Simulation summary

[PET-MAD-S 1.6 (machine-learned potential)] Mg4SSe2Te [R3m]: cell volume (hexagonal axes, 24 atoms) = 649.6 Å³
[PET-OMAD-S (machine-learned potential)] Ag9Al5Cd [R3]: unit cell volume (hexagonal axes) = 809.8 Å³, number of formula units Z = 3
[PET-MAD-S 1.6 (machine-learned potential)] tetragonal magnesium difluoride: volume of the unit cell (Z = 2) = 64.79 Å³
[MS0] Cs2KRbTe6 [Cm]: volume of the conventional unit cell = 877.0 Å³, number of formula units Z = 2
[DFT (r2SCAN)] Ti4O [#47]: unit cell volume (15 atoms) = 211.6 Å³, volume per atom = 14.11 Å³
[MACE-MPA-0+D3(BJ) (machine-learned potential)] MgZrN2 [#166]: cell volume V (hexagonal axes) = 135.7 Å³, number of atoms in the cell = 12, volume per atom = 11.31 Å³
[AM05] A15 Ta3Si [Pm-3n]: conventional cell volume = 129.9 Å³, number of formula units Z = 2
[DFT (PBEsol)] Hf2Ti2C3N [R3m]: conventional cell volume (hexagonal axes, 24 atoms) = 261.1 Å³